First-principles data

Within r2SCAN+U, trigonal BaAg2MnV2O8 in P-3 is found to have a rigidity modulus of 30.1 GPa, a Young's modulus of 81.2 GPa, a negative ratio of transverse to axial strain of 0.35, a calculated density of 5.43 g/cm³, a bulk modulus of 86.0 GPa and a universal anisotropic index of 0.32.
Within r2SCAN+rVV10, CsSrInBr6 in P312 is found to have a formation energy per atom of -1.68 eV per atom.